Calculated properties

Ca₄Ga₃Si₅ in #42 was studied in r²SCAN, where its net moment per formula unit equals 0.00 μB.